First-principles data

Formula & Space group & Functional & Result \\
\hline
ClGaTe & #58 & r2SCAN+rVV10 & conventional cell volume 344.0 Å³; number of atoms in the cell 12; volume per atom 28.67 Å³ \\
Cs2S & P42/mnm & PET-OMat-S+D3(BJ) (machine-learned potential) & conventional cell volume (6 atoms) 321.8 Å³ \\
GeO$_{6}$Si$_{2}$ & #5 & PET-OMAD-S (machine-learned potential) & conventional cell volume 235.8 Å³; number of atoms in the cell 18; volume per atom 13.10 Å³ \\
KCr3O8 & C2/m & CHGNet 0.3.0 (machine-learned potential) & conventional cell volume 381.5 Å³; number of atoms in the cell 24 \\
Ti3RhP2 & P-4m2 & r2SCAN & conventional cell volume (6 atoms) 86.10 Å³ \\
stishovite (O$_{2}$Si) & #136 & PBEsol & conventional cell volume (Z = 2) 47.73 Å³ \\
Ce$_{6}$S$_{14}$Si$_{2}$Ti & #143 & r2SCAN & conventional cell volume 526.0 Å³; number of formula units Z 1 \\
MoSSe & #156 & PBE+D3(BJ) & conventional cell volume (12 atoms) 221.3 Å³ \\